crystal & space group & case & functional & remark & result \\
\hline
yttrium monocarbide (YC) & F-43m & - & RPA@r2SCAN & - & ΔE (vs. Cmcm phase) 438.9 meV per atom \\
PuMgBr6 & P-31m & - & r2SCAN+rVV10 & - & number of 6d electrons per plutonium atom in filled states 2.3; number of 5f electrons per plutonium atom in filled states 5.0; occupied Pu 5f band centre relative to the VBM -1.21 eV; number of 4p electrons per bromine atom in filled states 5.3; occupied Br 4p band centre relative to the VBM -1.52 eV \\
ScPo & P63/mmc & (10-10) surface & r2SCAN meta-GGA & - & workfunction 3.6 eV \\
cobalt phosphoselenide (CoPSe) & Pbca & conduction electrons & r2SCAN+SOC & The undoped crystal's own electrons and holes change the coefficient by 10 μV/K or more up to 10¹⁹ per cm³ at 900 K, and the second set's often at heavier doping and lower temperature too. Those values hang on the gap, and on giving electrons and holes the same relaxation time. r2SCAN usually makes a gap too narrow & thermopower at 600 K for a doping level of 1e+18 cm⁻³ -679 uV/K; thermopower at 600 K for a doping level of 1e+19 cm⁻³ -486 uV/K; thermopower at 600 K for a doping level of 1e+20 cm⁻³ -296 uV/K; thermopower at 600 K for a doping level of 1e+21 cm⁻³ -148 uV/K \\